Q: What does GGA-PBEsol give for TaAl8 [I4/mmm]?
A: The cell volume V is 290.2 Å³ and the number of formula units Z is 2.